Calculated properties

Q: What does DFT-r2SCAN give for tetragonal YNi4P2 (space group P4_2/mnm)?
A: The crystal density is 7.19 g/cc, the E_coh is 5.07 eV per atom and the density of states at the Fermi energy is 0.72 per eV per atom.